crystal, space group, theory, wire-grid extinction ratio at 248 nm [dB], wire-grid transmittance at 248 nm [%]
RuCa3O6, "R-3, No. 148", "Meep, on r2SCAN", 1.0, 96